Calculated properties

1. InBa₂SbS₅ (Cmc2₁, no. 36): r²SCAN+rVV10 density-of-states mass of conduction electrons 0.61 m_0, electron effective density of states (Nc) at 300 K 1.2e+19 cm⁻³, energy separation between the two lowest conduction bands 0.00 eV, hole effective mass m_p* 0.86 m_0, density of states effective mass of holes 1.5 m_0, VB effective density of states at 300 K 4.7e+19 cm⁻³
2. Y5Al2Te (I4/mcm): DFT (r2SCAN) μ_0M_s 0.16 T, spin polarization at the Fermi level 61 %
3. SnNa₄Se₄ (P4̄2₁c, no. 114): r²SCAN+rVV10 and r²SCAN stiffness coefficient c11 41.1 GPa, stiffness coefficient c12 11.1 GPa, stiffness coefficient c13 17.3 GPa, stiffness coefficient c33 53.5 GPa, stiffness coefficient c44 5.9 GPa, stiffness coefficient c66 11.6 GPa
4. Sc3FeGa3Sn2 (P-62m): r²SCAN+rVV10 calculated bandgap energy 0.00 eV
5. C2/m As2Te3(100) on P63mc PbI2(0001) [4H polytype]: r²SCAN+rVV10 W_sep 0.164 J m-2, shortest nearest-neighbor distance across the interface 3.79 Å, interfacial dipole energy 0.0522 eV
6. InBa₂TlO₅ (Ima2, no. 46): DFT (r2SCAN) D_calc 7.19 g/cm^3, energy relative to the most stable decomposition products -20 meV atom⁻¹, cohesion energy 4.59 eV atom⁻¹
7. Al₂Pt₃Pd₂ (C2/m, no. 12): DFT (r2SCAN) ΔE_f -0.69 eV atom⁻¹
8. PdCs₂H₆ (Fm3̄m, no. 225), at p = 3 GPa: DFT (r2SCAN) (remark: without LO-TO splitting) highest phonon wavenumber at q = 0 (without LO–TO splitting) 1998 cm-1
9. Sb₄AlNAs₄ (I4̄, no. 82): DFT (PBEsol) lowest Γ-point phonon frequency excluding acoustic modes (imaginary reported as negative) 49.02 cm-1
10. L21 AlTaNi₂: DFT (r2SCAN) incompressibility 211 GPa
11. BiMg2O2(PO4) (Cmcm), (110) surface, ending in MgO over 2 O: DFT (r2SCAN) calculated E_g,surf 2.98 eV
12. Pt3Al5 (C2/m): PET-OMat-S (machine-learned potential) G_H 24.44 GPa, Hill Young's modulus E_H 68.46 GPa, VRH Poisson's ratio 0.401, longitudinal wave velocity of the polycrystalline aggregate 3.899 km s⁻¹, transverse acoustic velocity v_T in polycrystalline form 1.586 km s⁻¹, Debye temperature derived from elastic moduli 214.9 K
13. CuWO4 (P-1): r²SCAN+U (remark: Some of its fitted couplings may be false, so none of these values can be relied on) Curie-Weiss temperature θ_CW -2.7 K
14. C₆H₁₂F₆N₂OSi (P2₁, no. 4): r²SCAN+rVV10 shifted to the HSE06 gap energy at which direct absorption first reaches 1 per micrometre 5.87 eV, calculated absorption threshold measured from the band-gap energy 0.02 eV, energy at which direct absorption first reaches 10 per micrometre 5.88 eV, direct-transition absorption coefficient α(589 nm) 0.00 per μm, ideal solar cell efficiency for a 0.5 μm thick absorber with direct absorption only 0.0 %
15. Ni₅Si (Cmmm, no. 65), neutral missing nickel atom (site 3 of 3), periodic cell with 36 atoms: HSEsol (remark: doubtful) total magnetic moment per cell 17.57 μ_B
16. Mo2TeSeS2 (P3m1), at 300 K: r²SCAN+rVV10 phonon frequency at which cumulative κ_lat reaches 50% of the total 85 cm-1, phonon frequency at which cumulative κ_lat reaches 90% of the total 149 cm-1
17. Bi₃Ga₃Au₄ (P3m1, no. 156), biaxial ε_∥ = +1%, (0001) plane: MACE-MPA-0 (machine-learned potential) E_strain 0.644 meV atom⁻¹, mean in-plane stress σ_∥ (positive = tensile) 0.437 GPa
18. HfCa₆O₈ (Fm3̄m, no. 225), cobalt incorporated on the hafnium sublattice: r²SCAN with HSE06 band edges (remark: further charges may be stable) (2+/+) charge transition level above the VBM 0.35 eV, (2+/+) charge transition level below the CBM 5.49 eV, (+/0) charge transition level above the VBM 1.24 eV, (+/0) charge transition level below the CBM 4.61 eV, (0/-) charge transition level above the VBM 2.57 eV, (0/-) charge transition level below the CBM 3.28 eV
19. BiAlO₃ (C2/m, no. 12), ε_biax = +2% in the (001) plane, all other strains zero: evGW0@r²SCAN calculated bandgap energy 4.37 eV
20. InAu₅Cu₂ (I4/mmm, no. 139): hybrid DFT (HSE06) calculated bandgap energy 0.00 eV
21. Y₂Si (P3̄1m, no. 162): DFT (r2SCAN) D_calc 4.38 g/cm^3, energy relative to the most stable decomposition products 64 meV atom⁻¹, cohesion energy 4.94 eV atom⁻¹, density of states at the Fermi energy 0.55 per eV per atom
22. CuAuPd₂ (P4/mmm, no. 123): r²SCAN+SOC electronic density of states near the Fermi level (within about 0.2 eV) 0.683 states/eV per atom
23. I4/mmm OsAl2(101) on Fm-3m HfO2(111): r²SCAN+rVV10 with HSE06 band edges valence-band offset (OsAl₂ minus HfO₂) 4.73 eV, conduction-band offset (OsAl₂ minus HfO₂) 0.34 eV
24. Ti₂Se (P6₃/mmc, no. 194), lattice parameters set to Hf₂Se values: DFT (PBEsol) (remark: doubtful) electron-phonon resistivity at 300 K 120.8 micro-ohm cm
25. HgZn₃S₂Se₂ (C2, no. 5): MACE-MPA-0 (machine-learned potential) cell volume per atom 23.5 Å^3/atom
26. 3R-NbS₂, biaxial ε_∥ = +0.5%, (0001) plane: r²SCAN+D3(BJ) out-of-plane strain ε_⊥ for the (0001) orientation -0.150 %
27. Sn₄GeSe₁₀ (C2/m, no. 12), ultrathin sheet, layer count 1: r²SCAN+D3(BJ)-ATM calculated bandgap energy 0.79 eV
28. SnSiGe₂ (R3m, no. 160), ε_biax = +3% in the (0001) plane, all other strains zero: GAM electronic density of states near the Fermi level (within about 0.2 eV) 0.070 states/eV per atom, E_strain 17.09 meV atom⁻¹, mean in-plane stress σ_∥ (positive = tensile) 3.448 GPa
29. As₂TeSe₆ (C2/m, no. 12): r²SCAN+rVV10 centre-to-centre layer separation in the crystal 6.12 Å, shortest interlayer contact 3.41 Å
30. BaPd2Se4 (P21/m), (201) surface, ending in Se (out of BaPdSe) over 3 Se, BaPd (out of BaPdSe) and 2 Pd, from the bulk band edges: r²SCAN+rVV10 surface ionization potential 5.10 eV
31. Al₃ScN₄ (Cm, no. 8): the RPA on the bulk modulus (on r²SCAN's orbitals) RPA bulk modulus 182.6 GPa
32. HfRu2Sb2 (I4/mmm): hybrid DFT (HSE06) calculated bandgap energy 0.00 eV